Simulation summary

compound  space group  case  functional  remark  result
C2H6Br5SeTa  Cmc21  +1.6% biaxial strain in the (100) plane  optB88-vdW  -  hole effective mass (harmonic mean over directions) 2.694 m_e
MgLi₂Cl₄  Cmmm  -  rSCAN  doubtful  hole effective mass (harmonic mean over directions) 1.683 m_e
C10H6O6  C2/c  at 3 GPa  r²SCAN+D3(BJ)  doubtful  hole effective mass (harmonic mean over directions) 1.874 m_e
Al₆Mn₃V₂Nb  Imm2  -  DFT-LDA  doubtful: the gap is so narrow that the bands may be inverted  hole effective mass (harmonic mean over directions) 0.687 m_e
AgSr₂Sb  R-3m  -  r²SCAN  doubtful: the gap is so narrow that the bands may be inverted  hole effective mass (harmonic mean over directions) 0.081 m_e
CaGeSe2  Fd-3m  -  vdW-DF3-opt2  -  hole effective mass (harmonic mean over directions) 1.004 m_e; shear modulus (VRH average) 35.70 GPa; modulus of elasticity (Hill average) 88.19 GPa; elastic stiffness constant C11 139.4 GPa; elastic stiffness constant C12 13.61 GPa
Pt2Te2Cl3F  P1  -  r²SCAN+rVV10  -  hole effective mass (harmonic mean over directions) 1.148 m_e; shear modulus (VRH average) 13.41 GPa; modulus of elasticity (Hill average) 34.27 GPa; highest phonon frequency at q = 0 for the cell used in the calculation 350.2 1/cm; Poisson's ratio (Voigt–Reuss–Hill average) 0.278
wurtzite-stannite HgAg₂GeS₄  -  -  r²SCAN  -  hole effective mass (harmonic mean over directions) 0.359 m_e